| Crystal | Symmetry | Method | Volume of the conventional unit cell (Z = 1) [Å³] | Volume per atom [Å³] |
|---|---|---|---|---|
| CrCoPt2 | P4/mmm, No. 123 | MS-PBEl | 54.26 | 13.57 |